{"formula": "tetragonal CsTlTe2", "sg": "I-4m2", "xc": "r2SCAN meta-GGA", "ε_inf": 8.27}